tetragonal GeSe (I4/m) by r2SCAN+rVV10 => unit cell volume (16 atoms) 405.6 Å³
cubic Cd₃Nd (Fm3̄m) by MACE-MPA-0 (machine-learned potential) (remark: not the ground state) => volume of the unit cell 389.7 Å³, number of formula units Z 4